DFT results

Calculations on elpasolite YNaCs2Br6 with GGA-PBEsol yield a ⟨ε∞⟩ of 3.182, an orientationally averaged refractive index in the long-wavelength limit of 1.784 and a ne − no of 0.000. Calculations on CdAuCsSe2 (Cmme, #67) with GGA-PBEsol yield a ⟨ε∞⟩ of 6.001 and an orientationally averaged refractive index in the long-wavelength limit of 2.450. Calculations on GaKGeSe3S (P1, #1) with GGA-PBEsol yield a ⟨ε∞⟩ of 5.717 and an orientationally averaged refractive index in the long-wavelength limit of 2.391. With GGA-PBEsol, we obtain for Cs6B2SO5 (Pm) a ⟨ε∞⟩ of 2.590 and an orientationally averaged refractive index in the long-wavelength limit of 1.609. With r²SCAN, we obtain for Au4Rb4Se2TeS (Imm2, #44) (at 6 GPa) a ⟨ε∞⟩ of 5.568 and an orientationally averaged refractive index in the long-wavelength limit of 2.360. With r²SCAN+D3(BJ)-ATM, we obtain for MoAl2Ba3O9 (P-3m1, #164) a ⟨ε∞⟩ of 4.709, an orientationally averaged refractive index in the long-wavelength limit of 2.170 and a ne − no of -0.005. With r²SCAN+D3(BJ)-ATM, we obtain for AlNa3AsP (C2/m, #12) a ⟨ε∞⟩ of 6.050 and an orientationally averaged refractive index in the long-wavelength limit of 2.460. With GGA-PBEsol, we obtain for TlLi3I4 (Cmmm, #65) a ⟨ε∞⟩ of 4.932 and an orientationally averaged refractive index in the long-wavelength limit of 2.221. Calculations on Ga3Al2P3Se3 (Pm, #6) with GGA-PBEsol (remark: doubtful) yield a ⟨ε∞⟩ of 8.614 and an orientationally averaged refractive index in the long-wavelength limit of 2.935. Calculations on SnCs2Cl2Br2 (I4/mmm, #139) with GGA-PBEsol yield a ⟨ε∞⟩ of 4.174 and an orientationally averaged refractive index in the long-wavelength limit of 2.043. Calculations on RbKH2I4 (I422, #97) with r²SCAN+D3(BJ)-ATM yield a ⟨ε∞⟩ of 3.329, an orientationally averaged refractive index in the long-wavelength limit of 1.825 and a ne − no of -0.260. Calculations on In2B3N5 (I-4m2) (at 2 GPa) with SG4 (remark: doubtful) yield a ⟨ε∞⟩ of 8.647 and an orientationally averaged refractive index in the long-wavelength limit of 2.941.